First-principles data

With r²SCAN+U, we obtain for CrFeCoO₄ (space group P4₁22, tetragonal) a site-projected magnetic moment of Co of -2.47 μ_B and a site-projected magnetic moment of Fe of 3.99 μ_B.

With DFT-r2SCAN, we obtain for Rb3Zn2F9 (space group R-3c) a site-projected magnetic moment of Zn of 0.25 μ_B.

With DFT-r2SCAN, we obtain for VCu₂Te₃ (space group C2/m, monoclinic) a site-projected magnetic moment of V of 1.88 μ_B.

With DFT-r2SCAN, we obtain for IrRuMgO₆ (space group P3̄1c, trigonal) a site-projected magnetic moment of Ru of 1.11 μ_B and a site-projected magnetic moment of Ir of -0.42 μ_B.

With DFT-r2SCAN, we obtain for Co₅MoTi₆ (space group Immm, orthorhombic) a site-projected magnetic moment of Mo of 0.06 μ_B.

With DFT-r2SCAN, we obtain for AlFe₅ (space group Cmmm, orthorhombic) a site-projected magnetic moment of Al of -0.14 μ_B.

With r²SCAN+U, we obtain for V₃NbCs₂F₁₂ (space group R3̄m, rhombohedral) a site-projected magnetic moment of Nb of 0.82 μ_B and a site-projected magnetic moment of V of 2.12 μ_B.

With r²SCAN+rVV10, we obtain for MnVSe4 (space group P2/m) a site-projected magnetic moment of Mn of 3.29 μ_B and a site-projected magnetic moment of V of 1.42 μ_B.